Computed values

crystal, space group, functional, remark, result
LiNbO3, P4mm, revPBE, doubtful: it relaxed to a cell whose proportions differ from the given one's by over 8%, unit cell volume 67.67 Å³; number of formula units Z 1
KBaBi2CrTc3O12, R3, DFT (r2SCAN), -, "unit cell volume (hexagonal axes, 60 atoms) 760.2 Å³; volume per atom 12.67 Å³"
Sb2SSe2, C2/m, PET-OMat-S+D3(BJ) (machine-learned potential), -, unit cell volume 255.9 Å³; number of formula units Z 2
Cs3AgO2, Ibam, DFT (PBEsol), -, unit cell volume (Z = 4) 675.0 Å³
CaTa2O6, Pmc21, DFT (r2SCAN), -, unit cell volume 232.4 Å³; number of atoms in the cell 18
Na2NiPbO4, P2/m, CHGNet 0.3.0 (machine-learned potential), -, unit cell volume (8 atoms) 99.59 Å³
ScSnIO6, P312, MS-B86bl, -, unit cell volume 114.0 Å³; number of atoms in the cell 9
Nb3Co2Ni4Ga3, P-3m1, DFT (PBE), -, unit cell volume (Z = 1) 160.6 Å³
Na2YInO4, P2/m, WC, -, unit cell volume (Z = 1) 105.7 Å³
TiIr2Ga, Fm-3m, DFT (r2SCAN), -, unit cell volume 230.4 Å³; number of formula units Z 4
Sr3Ga2O6, I4/mmm, MACE-MPA-0 (machine-learned potential), -, unit cell volume (Z = 2) 310.5 Å³
double perovskite La2CoTiO6, -, DFT (PBE), -, unit cell volume 249.8 Å³; number of atoms in the cell 20
YAgSn2S4, P2/m, BEEF-vdW, -, unit cell volume (8 atoms) 192.1 Å³; volume per atom 24.01 Å³
TiNi4Ga, C2/m, DFT (r2SCAN), -, unit cell volume (12 atoms) 140.4 Å³
PbV2O5, Pmmn, r²SCAN+U, -, unit cell volume (Z = 2) 214.2 Å³
TaNb2Pt3, Pmma, DFT (r2SCAN), -, unit cell volume (Z = 2) 193.9 Å³; volume per atom 16.16 Å³
Li2Mg7, P-31m, DFT (r2SCAN), -, unit cell volume 193.2 Å³; number of atoms in the cell 9
ScCuSi, Cmcm, DFT (r2SCAN), -, unit cell volume 190.6 Å³; number of atoms in the cell 12
Ca2Zn3Ga, Cm, DFT (r2SCAN), -, unit cell volume 248.0 Å³; number of formula units Z 2
Ag3Cd, P63/mmc, MACE-MPA-0 (machine-learned potential), -, unit cell volume 150.0 Å³; number of formula units Z 2; volume per atom 18.74 Å³
CrP4, C2/c, DFT (PBEsol), -, unit cell volume 289.3 Å³; number of formula units Z 4
Ba2FeInO5, Cmc21, r²SCAN+U, -, unit cell volume (Z = 4) 573.8 Å³
LiUFe4Sb4, Cmmm, DFT (PBEsol), -, unit cell volume (Z = 2) 377.4 Å³
TiTa3, Cmmm, DFT (PBE), -, unit cell volume (Z = 2) 143.6 Å³
LaCuCoP2, I-4m2, DFT (PBEsol), -, unit cell volume 152.7 Å³; number of atoms in the cell 10
Pt4AgTi3Cu2, Pmmm, DFT (r2SCAN), -, unit cell volume 148.4 Å³; number of atoms in the cell 10; volume per atom 14.84 Å³
BaGa2B2O7, R32, DFT (PBEsol), -, unit cell volume (hexagonal axes) 560.0 Å³; number of formula units Z 3
Y2TaP3O, Immm, hybrid DFT (HSE06), -, unit cell volume (Z = 2) 275.5 Å³
pyrochlore Cd2Ta2O7, -, PET-MAD-S 1.6 (machine-learned potential), -, unit cell volume 1117 Å³; number of formula units Z 8
Ga2Al2N3As, Cmm2, MS1, -, unit cell volume (16 atoms) 216.4 Å³; volume per atom 13.52 Å³
GaSbAs2, P-4m2, PET-OMAD-S (machine-learned potential), -, unit cell volume (4 atoms) 108.3 Å³
DyNi3Al9, R32, DFT (r2SCAN), -, "unit cell volume (hexagonal axes, Z = 6) 1234 Å³; volume per atom 15.82 Å³"